{"formula": "tetragonal TbOAt", "sg": "#129", "xc": "r²SCAN+rVV10 shifted to the HSE06 gap", "remark": "4f levels left out", "onset of direct absorption at 1 per μm [eV]": 4.07, "calculated onset above band gap [eV]": 0.38, "onset of direct absorption at 10 per μm [eV]": 4.40, "direct absorption at 589 nm [per μm]": 0.00, "efficiency of an ideal solar cell 0.5 μm thick by direct absorption [%]": 0.0}